Calculations on rhombohedral Ti$_{2}$Pd$_{3}$In$_{2}$ in R$\bar{3}$m with r2SCAN yield a volume per atom of 18.0 A^3/atom.
Calculations on tetragonal Ag$_{8}$Zn$_{16}$InGa$_{7}$S$_{32}$ in I$\bar{4}$2m with r2SCANh yield a volume per atom of 20.7 A^3/atom.
With r2SCAN, we obtain for trigonal AgTeF$_{6}$ in P$\bar{3}$1c a volume per atom of 18.1 A^3/atom.
With HSE06, we obtain for Nb5Mn in Cmmm a volume per atom of 16.7 A^3/atom.